DFT results

We ran DFT (PBEsol) on TiBiS2 (P-6m2) and found that its unit cell volume (4 atoms) is 83.95 Å³.
We ran PET-MAD-S 1.6 (machine-learned potential) on RbNCO (R3m) and found that its unit cell volume (hexagonal axes) is 275.7 Å³ and its number of atoms in the cell is 12.
We ran PET-OMat-S (machine-learned potential) on AlGa2N3 (P3m1) and found that its unit cell volume is 68.27 Å³ and its number of formula units Z is 1.
When Ga7P2Bi2Sb3 (R3m) is calculated with PET-OMat-S (machine-learned potential), the unit cell volume (hexagonal axes) is 1189 Å³, the number of formula units Z is 3 and the volume per atom is 28.30 Å³.
When WC-type ZrSe (P-6m2) is calculated with DFT (PBEsol), the unit cell volume is 38.83 Å³ and the number of formula units Z is 1.
When Y2Si4N7 (Cm) is calculated with DFT (r2SCAN), the unit cell volume (Z = 12) is 1908 Å³.
We ran hybrid DFT (HSE06) on RhCo2Al4 (R-3m) and found that its unit cell volume (hexagonal axes) is 275.6 Å³ and its number of formula units Z is 3.
We ran vdW-DF-cx on lithium metaniobate (LiNbO3) (P4mm) and found that its unit cell volume is 62.46 Å³ and its number of formula units Z is 1.